DFT results

Q: What does HSE06+D3 give for a sheet of monoclinic AsO3Sb (P21/c) (2-layer slab)?
A: The mean NN distance is 1.821 Å, the distance between the outermost atomic planes is 10.76 Å and the mean interlayer spacing ⟨d⟩ is 6.670 Å.

Q: What does r²SCAN shifted to the HSE06 gap give for rhombohedral Na3PdRh3S8 (R-3m)?
A: The long-wavelength limit of the optical refractive index n∞ is 3.13, the high-frequency dielectric constant ε∞ is 9.79, the refractive index at 589 nm is 3.73, the static electronic birefringence is 0.671, the refractive-index anisotropy at 589 nm is 1.320 and the optical absorption edge at 1 μm⁻¹ (direct transitions only) is 1.50 eV.

Q: What does DFT-r2SCAN give for BaSc4S6 (Cmcm)?
A: The electric field gradient Vzz at Ba is -6.70 ×10²¹ V/m², the ηQ(Ba) is 0.86, the Ba NQCC (absolute value) is 38.3 MHz and the highest nuclear quadrupole resonance frequency of barium is 21.3 MHz.

Q: What does derived from the RPA on the spins' coupling (on r²SCAN+U's orbitals) give for triclinic Bi4Fe3MnO12 (P1)?
A: The RPA energy of the ferromagnetic state relative to the most stable antiparallel order is 140 meV per magnetic atom.

Task: estimate the DFT-HSE06 result for monoclinic PmS2 (P21/c) (remark: 4f levels left out).
Answer: calculated smallest valence-to-conduction band separation at the same k-point 1.75 eV

Task: estimate the DFT-r2SCAN result for NiSnSe (Pca21).
Answer: ρλ product along the least favorable axis 180 ×10⁻¹⁶ Ω m²

Q: What does r²SCAN on a learned potential's paths give for Sc vacancy migration in wolframite-type O4ScTa (P2/c) (ion charge: 3, path: the easiest)?
A: The E_mig is 2.42 eV.

Task: estimate the DFT-r2SCAN result for cubic OsSSe (P213).
Answer: B0 188 GPa

Task: estimate the r²SCAN+rVV10 with HSE06 band edges result for a F_Se center in monoclinic ordered Mg0.5Zn0.5Se (Cm) (crystallographic site 2a located at 0.68, 0, 0.55).
Answer: zero-phonon line energy E_ZPL for capture of a hole by the defect with charge -1 1.89 eV, dFC (hole capture, initial charge state -1) 0.83 eV, ⟨ħω⟩ (h⁺ capture, initial q = -1) 19 meV, lower bound on the HR factor for hole capture at charge -1 43.1, crossing-point barrier for nonradiative multiphonon hole capture by the center in charge state -1 0.34 eV and Eem (radiative h⁺ capture, initial charge -1) 1.06 eV

Task: estimate the DFT-r2SCAN result for hexagonal BaHg2 (P6/mmm).
Answer: ρλ product along the least favorable axis 18.0 ×10⁻¹⁶ Ω m²

Task: estimate the r²SCAN+U+rVV10 result for Cs3CuMn2Cl9 (C2/m).
Answer: Cu–Cl nearest-neighbor distance 2.36 Å, Mn–Cl nearest-neighbor distance 2.42 Å and Cs–Cl nearest-neighbor distance 3.42 Å

Task: estimate the GW (G0W0 from r²SCAN) result for tetragonal BrNdO (P4/nmm) (remark: 4f levels left out).
Answer: calculated smallest valence-to-conduction band separation at the same k-point 6.74 eV, quasiparticle residue at the top of the valence band 0.79 and quasiparticle renormalization factor Z at the CBM 0.83

Task: estimate the DFT-PBEsol result for orthorhombic ordered AlP0.5Sb0.5 (Pmc21) (at 6 GPa).
Answer: calculated minimum vertical band gap 0.711 eV

Q: What does DFT-HSE06 give for a neutral As-on-Sn antisite in Cd2Sn2AsSb3 (C2) (32-atom cell)?
A: The calculated E_gap (HOMO-LUMO) is 0.000 eV.

Q: What does r²SCAN with the coupling to phonons give for MoTc6C (P3m1)?
A: The electronic heat capacity coefficient calculated with r2SCAN, after any correction for spin-orbit interaction is 30.91 mJ/(mol K²).

Q: What does DFT-PBEsol give for tetragonal ordered Sn0.8Ge0.1Si0.1 (I-4)?
A: The volume is 31.9 Å³/atom.

Q: What does r²SCAN+rVV10 give for RbNa2In3Br6 (C2/m)?
A: The calculated Eg is 2.70 eV.

Task: estimate the DFT-r2SCAN result for tetragonal Ag2NiO2Se2Sr2 (I4/mmm).
Answer: elastic stiffness C11 152 GPa, elastic stiffness C12 72.1 GPa, elastic stiffness C13 46.2 GPa, elastic stiffness C33 86.3 GPa, elastic stiffness C44 38.1 GPa and elastic stiffness C66 59.6 GPa

Task: estimate the r²SCAN+rVV10 result for triclinic C2H7N4SBr (P-1).
Answer: energy above the ground-state hull 52 meV per atom, cohesive energy Ec 4.01 eV/atom and calculated density 2.03 g/cm³

Task: estimate the DFT-r2SCAN result for cubic BaGe3Pt3 (Pm-3n).
Answer: Drude plasma energy ħΩ_p 3.15 eV, root-mean-square Fermi velocity 4.35 ×10⁵ m/s and ρλ 23.6 ×10⁻¹⁶ Ω m²

Task: estimate the DFT-r2SCAN result for Nb2Cr2C3 (R-3m).
Answer: largest local moment 1.93 Bohr magnetons, μ0M 0.00 T, magnitude of the spin polarization at the Fermi level 0.00 % and lowest energy among non-FM spin configurations, referenced to FM -128 meV per magnetic atom

Q: What does r²SCAN+rVV10 give for rhombohedral Bi2Se3 (for T = 300 K)?
A: The phonon frequency below which 50% of the heat is carried is 27 cm⁻¹ and the phonon frequency below which 90% of the heat is carried is 98 cm⁻¹.

Q: What does r²SCAN + SOC give for electrons in triclinic Al2Ru3Si3 (P-1) (remark: The undoped crystal's own electrons and holes change the coefficient by 10 μV/K or more up to 10¹⁸ per cm³ at 300 K, up to 10²⁰ at 600 K and up to 10²⁰ at 900 K, and the second set's often at heavier doping and lower temperature too. Those values, of which some even have their sign reversed, hang on the gap, and on giving electrons and holes the same relaxation time. HSE06 gives these bands a gap of 0.60 eV)?
A: The (PF/τ)_max (300 K, abs(S) ≥ 100 μV/K) is 9.4 ×10¹⁰ W/(m K² s).

Q: What does r²SCAN+rVV10 give for monoclinic C13H14FNO7S (P21)?
A: The energy above the ground-state hull is 184 meV per atom, the cohesive energy Ec is 4.89 eV/atom and the calculated density is 1.71 g/cm³.